{"formula": "(OF2)(SF6)", "sg": "P-1, #2", "xc": "the Bethe-Salpeter equation for an X-ray absorption spectrum (on r2SCAN's bands)", "cross-section at the first peak of the O K edge by the Bethe-Salpeter equation [Mb]": 10.33}